With PET-MAD-S 1.6 (machine-learned potential), we obtain for RhAgCu4 (F-43m) a unit-cell volume of 306.9 Å³ and a number of atoms in the cell of 24.

With GGA-PBEsol, we obtain for hexagonal YTi$_{2}$Al$_{6}$ (P6/mmm) a conventional cell volume of 155.6 Å³, a number of formula units Z of 1 and a volume per atom of 17.29 Å³.

With r²SCAN, we obtain for hexagonal SrCaNBr (P6$_{3}$mc) a cell volume V of 179.1 Å³ and a number of atoms in the cell of 8.

Calculations on CuP2O6 (I4122) with GGA-PBE yield a conventional cell volume (36 atoms) of 1001 Å³.

Calculations on monoclinic CsMgInAs$_{2}$ (C2/m) with GGA-PBEsol yield a unit cell volume of 634.8 Å³, a number of atoms in the cell of 20 and a volume per atom of 31.74 Å³.

Calculations on monoclinic Ag$_{5}$CuSn$_{2}$ (Pm) with PET-OMat-S (machine-learned potential) yield a cell volume (Z = 2) of 299.6 Å³.

Calculations on orthorhombic Ca$_{3}$Cu$_{4}$Sn$_{4}$ (Immm) with r²SCAN yield a unit cell volume of 471.0 Å³ and a number of formula units Z of 2.

With GGA-PBEsol, we obtain for cubic In$_{3}$GaP$_{4}$ (P-43m) a volume of the conventional unit cell of 191.4 Å³, a number of formula units Z of 1 and a volume per atom of 23.93 Å³.

With HISS, we obtain for SrAg4P2 (R-3m) a volume of the unit cell (hexagonal axes) of 418.4 Å³ and a number of atoms in the cell of 21.

With r2SCAN+rVV10, we obtain for hexagonal pentaniobium trisilicide a cell volume V of 258.4 Å³, a number of formula units Z of 2 and a volume per atom of 16.15 Å³.

Calculations on triclinic CuIn$_{2}$Se$_{3}$I (P1) with r2SCAN+rVV10 yield a unit cell volume (7 atoms) of 198.2 Å³.

With rev-vdW-DF2, we obtain for monoclinic MoReS$_{4}$ (C2/m) a cell volume (24 atoms) of 442.7 Å³.

Calculations on tetragonal Ti$_{2}$VAg (P4$_{2}$/mmc) with GGA-PBEsol yield a unit-cell volume (8 atoms) of 123.0 Å³.

Calculations on monoclinic CoNiCu (C2/m) with PET-OMat-S (machine-learned potential) yield a cell volume of 133.7 Å³ and a number of atoms in the cell of 12.

Calculations on alpha-tungsten(VI) oxide (P4/nmm) with PET-MAD-S 1.6 (machine-learned potential) yield a unit cell volume (8 atoms) of 111.1 Å³.

With r²SCAN, we obtain for monoclinic BaPt$_{2}$Ga$_{2}$ (P2$_{1}$/c) a unit cell volume of 458.0 Å³ and a number of formula units Z of 4.

Calculations on rhombohedral GaAl$_{3}$BAs$_{5}$ (R3m) with GGA-PBEsol yield a volume of the conventional unit cell (hexagonal axes) of 629.8 Å³ and a number of formula units Z of 3.

With r²SCAN, we obtain for tetragonal ZrMo$_{2}$O$_{6}$ (P4$_{2}$/mnm) a conventional cell volume (18 atoms) of 214.0 Å³.

Calculations on SO2 (Aea2) with PET-OMAD-S+D3(BJ) (machine-learned potential) yield a unit cell volume of 203.3 Å³ and a number of atoms in the cell of 12.

Calculations on trigonal BaAlGeH (P3m1) with GGA-PBEsol yield a unit cell volume (Z = 1) of 82.83 Å³.

Calculations on cubic Pb$_{2}$AlTaO$_{6}$ (Fm-3m) with SevenNet-0 (machine-learned potential) yield a volume of the unit cell (40 atoms) of 496.6 Å³.

Calculations on tetragonal VNb$_{3}$C$_{2}$N$_{2}$ (P4/mmm) with PET-OMat-S (machine-learned potential) yield a unit-cell volume (8 atoms) of 86.12 Å³.

With r2SCAN+rVV10, we obtain for PtWSe2Te2 (Pm) a unit cell volume of 146.4 Å³ and a number of formula units Z of 1.

With r2SCAN+U, we obtain for Fe9Ti3O16 (P-1) a unit cell volume of 618.8 Å³ and a number of formula units Z of 2.

Calculations on cubic Sn$_{4}$Te$_{3}$Se (Pm-3m) with GGA-PBEsol yield a cell volume V of 238.6 Å³, a number of atoms in the cell of 8 and a volume per atom of 29.83 Å³.

Calculations on FeMoO4 (iron(II) molybdate) (I4/mmm) with r2SCAN+U yield a volume of the conventional unit cell of 582.2 Å³, a number of atoms in the cell of 48 and a volume per atom of 12.13 Å³.

With r²SCAN, we obtain for tetragonal YHf$_{2}$NbO$_{8}$ (I-4m2) a volume of the unit cell of 322.8 Å³ and a number of atoms in the cell of 24.

Calculations on zinc-blende cadmium sulphide with r2SCAN+D3(BJ) yield a conventional cell volume of 199.4 Å³ and a number of formula units Z of 4.

With MS0, we obtain for tetragonal CsLiHgTe$_{2}$ (I-4m2) a unit cell volume of 341.4 Å³ and a number of formula units Z of 2.

With r²SCAN, we obtain for rhombohedral Sc$_{3}$GaN$_{4}$ (R-3m) a unit cell volume (hexagonal axes) of 260.9 Å³ and a number of atoms in the cell of 24.

Calculations on monoclinic Au$_{2}$Al$_{2}$Se$_{3}$Te (C2) with GGA-PBEsol yield a volume of the conventional unit cell (16 atoms) of 396.9 Å³.

With r²SCAN, we obtain for orthorhombic CePdGa (Pnma) a unit-cell volume of 251.4 Å³, a number of formula units Z of 4 and a volume per atom of 20.95 Å³.